DFT results

We ran r²SCAN on Ni2RhIr2 (P-3m1) and found that its lightness in the CIE L*a*b* color space is 89, its a* (CIELAB colour) is 0.00, its colour coordinate b* is 3 and its C* is 3.

When BaInO3 (Pm-3m) is calculated with r²SCAN, the total magnetic moment per atom is 0.20 Bohr magnetons per atom.

We ran r²SCAN on Sr2Pt4Sn3As (P-4m2) and found that its worst-axis ρ0λ is 79.5 ×10⁻¹⁶ Ω m².

We ran r²SCAN on La2Rh2Bi (P4/mbm) and found that its elastic stiffness constant C11 is 110 GPa, its elastic stiffness constant C12 is 87.9 GPa, its elastic stiffness constant C13 is 69.9 GPa, its elastic stiffness constant C33 is 119 GPa, its elastic stiffness constant C44 is 26.0 GPa and its elastic stiffness constant C66 is 30.6 GPa.

We ran SevenNet-0 (machine-learned potential) on La2PdCuGe2 (P-6m2) (+2.4% uniaxial strain along [1-100]) and found that its E_strained − E_unstrained is 2.382 meV per atom and its longitudinal stress in uniaxial tension (+) or compression (−) is 1.425 GPa.

When V3Co7 (C2/m) is calculated with r²SCAN, the crystal density is 8.57 g/cm3.

When La2Au3Zn4Al (P-4m2) is calculated with r²SCAN, the worst-axis ρ0λ is 25.7 ×10⁻¹⁶ Ω m².

When Ca vacancy in Ca2Zr3O8 (C2/m) is calculated with r2SCAN with HSE06 band edges (remark: further charges may be stable), the zero-phonon line energy E_ZPL for capture of an electron by the defect with charge -1 is 3.94 eV, the relaxation energy for electron capture in charge state -1 is 1.48 eV, the average vibrational quantum for electron capture by a centre of charge -1 is 55 meV, the Huang–Rhys factor S (lower bound, electron capture, q = -1) is 26.9, the classical activation energy for non-radiative electron capture by a centre of charge -1 is 1.02 eV and the emission peak energy for radiative electron capture in charge state -1 is 2.46 eV.